Simulation summary

A phosphorus-on-selenium antisite defect in ZnAlPSe in R3m (in the growth that favours it most) was studied in r2SCAN with HSE06 band edges, where its formation energy at the VBM for charge state +1 equals 1.28 eV, its formation energy at the VBM for charge state 0 equals 1.21 eV and its formation energy at the VBM for charge state -1 equals 1.49 eV.

Within PBEsol, ZnPtSn in F-43m is found to have a bulk modulus of 121 GPa.

C20H22N2O10 in P-1 was studied in r2SCAN+rVV10, where its volume per atom equals 8.5 A^3/atom.

Within r²SCAN, MgCoGa4 in Pmma (spin-orbit: if heavy) is found to have a phonon contribution to the resistivity at T = 300 K along the best-conducting axis of 11.88 uOhm cm, a ρ_max/ρ_min over crystal directions of 2.37, a Ziman resistivity ρ_e-ph at T = 77 K (r²SCAN plus SOC correction, if any) of 3.12 uOhm cm, a r2SCAN phonon-limited temperature coefficient of resistivity α at 300 K with any correction for spin-orbit coupling of 0.358 % per K, an electron Drude lifetime τ_D at T = 300 K from r2SCAN, with spin–orbit correction if any of 16.1 fs and a bare plasma frequency from the r2SCAN functional, after any correction for spin-orbit effects of 4.04 eV.

TaFe4Al in F-43m was studied in HSE06, where its calculated electronic band gap equals 0.00 eV.

A neodymium-on-lithium antisite defect in LiTlNd2Mo4O16 in C2/c was studied in DD-RSH-CAM (remark: further charges may be stable; 4f levels left out), where its (1+/2+) defect level above the top of the valence band equals 3.68 eV, its (1+/2+) defect level below the bottom of the conduction band equals 1.07 eV, its (0/1+) defect level above the top of the valence band equals 4.62 eV and its (0/1+) defect level below the bottom of the conduction band equals 0.13 eV.

the Sr2MnTeO6(100) surface in I4/m (8.4 Å film) was studied in HSE06 (remark: not the ground state; doubtful: the run may have ended in a false, metastable or unconverged electronic or spin state), where its calculated electronic band gap equals 0.00 eV.

Within r2SCAN+rVV10, trigonal CaMg2Sb2 (0001) on a rhombohedral Ba3Nb2O8 (0001) substrate is found to have an ideal work of separation of 0.84 J/m^2, a shortest nearest-neighbor distance across the interface of 2.01 angstrom and a dipole potential step across the interface of 2.07 eV.

Within r²SCAN, Ba3MgSi2O8 in P-3 is found to have a per-axis rms displacement of Ba atoms from equilibrium at 0 K of 0.037 angstrom, a per-axis rms displacement of Mg atoms from equilibrium at 0 K of 0.052 angstrom, a per-axis rms displacement of Si atoms from equilibrium at 0 K of 0.041 angstrom and a per-axis rms displacement of O atoms from equilibrium at 0 K of 0.063 angstrom.

Within r2SCAN shifted to the HSE06 gap, Tl2Ba3PuO9 in P-3m1 is found to have a calculated offset of the absorption onset above the band gap of 0.68 eV, an optical absorption edge at 10 μm⁻¹ (direct transitions only) of 2.95 eV, an optical absorption coefficient for vertical transitions at a wavelength of 589 nm of 0.80 per μm and a maximum theoretical PV efficiency for a 0.5-micrometer-thick absorber (direct absorption only) of 12.1 %.

Ni9IrGa2 in P4/mmm was studied in r²SCAN, where its plasma energy equals 4.15 eV, its RMS Fermi velocity equals 2.80 ×10⁵ m/s, its ρ_0λ product equals 10.7 ×10⁻¹⁶ Ω m², its minimum plasma frequency equals 3.97 eV, its maximum plasma frequency equals 4.24 eV and its resistivity × MFP along the best axis equals 9.85 ×10⁻¹⁶ Ω m².

Ni2In3 in P-3m1 was studied in r²SCAN, where its calculated electronic band gap equals 0.00 eV.